First-principles data

With DFT (LDA), we obtain for orthorhombic CaF₂ a volume of the unit cell of 137.3 Å³ and a number of atoms in the cell of 12.

With DFT-r2SCAN, we obtain for K₂NbO₃F (space group I4mm, no. 107) a cell volume of 214.6 Å³ and a number of atoms in the cell of 14.

Calculations on Ag2NiAl3 (space group P4/mmm) with r²SCAN+rVV10 yield a cell volume V (Z = 1) of 86.94 Å³.

With LDA+U+SOC, we obtain for K₂UO₄ (space group I4/mmm, no. 139) a cell volume of 236.4 Å³ and a number of formula units Z of 2.

Calculations on YAlTe3 (space group P21/m) with DFT (LDA) yield a conventional cell volume (10 atoms) of 333.3 Å³ and a volume per atom of 33.33 Å³.

Calculations on Zr₅Pb₃ (space group P6₃/mcm, no. 193) with DFT-r2SCAN yield a cell volume (16 atoms) of 377.8 Å³ and a volume per atom of 23.61 Å³.

Calculations on ordered Si₀.₂₅Ge₀.₇₅C (space group Cm, no. 8) with PET-OMat-S (machine-learned potential) yield a volume of the unit cell (48 atoms) of 563.9 Å³.

Calculations on CsLaSn₂O₆ (space group I-42m, no. 121) with DFT-PBEsol yield a volume of the conventional unit cell of 278.4 Å³ and a number of formula units Z of 2.

Calculations on Sr₂Fe₂OS₂H₂ (space group I4/mmm, no. 139) with DFT-PBEsol yield a unit cell volume (18 atoms) of 268.4 Å³ and a volume per atom of 14.91 Å³.

Calculations on AcPaO₄ (space group Fd-3m, no. 227) with DFT-r2SCAN yield a cell volume (Z = 16) of 1428 Å³.

With DFT-r2SCAN, we obtain for V12Sn3Sb (space group Pmmm) a cell volume V of 246.9 Å³ and a number of formula units Z of 1.

With DFT-r2SCAN, we obtain for Ti2Cu2GeSi (space group P4/nmm) a unit cell volume (12 atoms) of 169.0 Å³.

Calculations on K2SbO3F (space group I4mm) with SevenNet-0 (machine-learned potential) yield a unit cell volume (14 atoms) of 221.0 Å³.

With DFT-PBE, we obtain for CeRhSb (space group Pnma) a volume of the unit cell (12 atoms) of 268.0 Å³.

With DFT-HSE06, we obtain for hexagonal Mn5Si3 (space group P63/mcm) a conventional cell volume (16 atoms) of 219.5 Å³.

With HSEsol, we obtain for TiZr₂MoN₄ (space group P3m1, no. 156) (remark: doubtful) a volume of the conventional unit cell (Z = 1) of 86.14 Å³.